First-principles data

With r2SCAN+U shifted to the HSE06 gap, we obtain for CrTlCs2F6 (Fm-3m) an onset of direct absorption at 10 per μm of 6.59 eV, a direct absorption at 589 nm of 0.00 per μm and an efficiency of an ideal solar cell 0.5 μm thick by direct absorption of 0.0 %.
Calculations on Zn2Au6Ni (C2/m) with r2SCAN meta-GGA yield a reflectance (450 nm) of 55 %, a reflectance (550 nm) of 73 %, a reflectance (633 nm) of 76 % and a reflectance (650 nm) of 76 %.